Calculated properties

[HSE06 hybrid DFT] orthorhombic TaCuO3 (Pnma, orthorhombic): electronic part of the relative permittivity (εel) = 6.03, index of refraction (n) = 2.46, n_max − n_min = 0.038, normal-incidence reflectivity from ε∞ = 0.177, electronic dipole polarizability = 8.38 Å³ per formula unit